Calculated properties

monoclinic Pu₃UBa₄O₁₂ (C2/m) by r2SCAN -> unit cell volume (Z = 2) 683.2 Å³, volume per atom 17.08 Å³